Simulation summary

| formula | space group | system | method | remark | result |
|---|---|---|---|---|---|
| Sb<sub>2</sub>Si<sub>3</sub>O<sub>9</sub> | P6<sub>3</sub>/m, No. 176 | - | r2SCAN+rVV10 | - | C11 136 GPa; C12 7.3 GPa; C13 26.8 GPa; C33 72.4 GPa; C44 35.0 GPa |
| NaLi2NpBr8 | P-1 | - | r2SCAN+rVV10 | - | volume 29.9 Å3/atom |
| barium nickel pyrophosphate | P-1, No. 2 | T/K = 600 | r2SCAN+U | - | Λ<sub>median</sub> of heat-carrying phonons 7.3 nm; median velocity of the phonons responsible for heat conduction 2.5 km s⁻¹; median lifetime of heat-carrying phonons 2.7 ps |
| strontium hexafluorogermanate | R-3, No. 148 | - | HSE06 hybrid DFT | - | calculated direct gap E<sub>g</sub>^dir 8.94 eV; calculated fundamental gap including spin–orbit effects 8.79 eV |
| CoPtNi<sub>5</sub> | R3m, No. 160 | (11-20) facet, d<sub>slab</sub> = 3.8 Å | r2SCAN meta-GGA | doubtful: it includes the strain energy of another functional's geometry | surface formation energy 2.21 J m⁻² |
| HfSeS | P3m1, No. 156 | electron carriers | HSE06+SOC | - | thermopower S with 1e+18 carriers/cm³ at 300 K -596 μV/K; thermopower S with 1e+19 carriers/cm³ at 300 K -399 μV/K; thermopower S with 1e+20 carriers/cm³ at 300 K -212 μV/K; thermopower S with 1e+21 carriers/cm³ at 300 K -80 μV/K |
| La<sub>3</sub>V<sub>2</sub>O<sub>7</sub> | I4/mmm, No. 139 | - | r2SCAN meta-GGA | not the ground state | D(E) averaged from about 0.4 eV below to about 0.4 eV above E<sub>F</sub> 0.309 states/eV per atom; spin polarisation near the Fermi level 84.71 % |
| Li<sub>2</sub>PbNpS<sub>4</sub> | P2/m, No. 10 | - | r2SCAN meta-GGA | - | total magnetic moment per atom 0.00 Bohr magnetons per atom |
| chalcopyrite AgAlS2 | I-42d | Al on S's site | HSE06 hybrid DFT | further charges may be stable | E(3+/+) - E<sub>VBM</sub> 0.89 eV; E<sub>CBM</sub> - E(3+/+) 2.27 eV; E(+/0) - E<sub>VBM</sub> 1.76 eV; E<sub>CBM</sub> - E(+/0) 1.40 eV; E(0/-) - E<sub>VBM</sub> 2.16 eV; E<sub>CBM</sub> - E(0/-) 0.99 eV |
| LaAuGa<sub>3</sub> | I-4m2, No. 119 | - | r2SCAN meta-GGA | - | D(E<sub>F</sub>) with spin-orbit interaction 0.26 per eV per atom |
| ordered AuIn<sub>0.5</sub>Ga<sub>1.5</sub> | P-4m2, No. 115 | - | r2SCAN, from the Fermi surface | - | directionally averaged Drude plasma energy 7.30 eV |
| FeNi<sub>14</sub>Ru | Amm2, No. 38 | - | r2SCAN meta-GGA | - | site-resolved magnetic moment (Fe) 3.09 μB; site-resolved magnetic moment (Ru) 1.09 μB |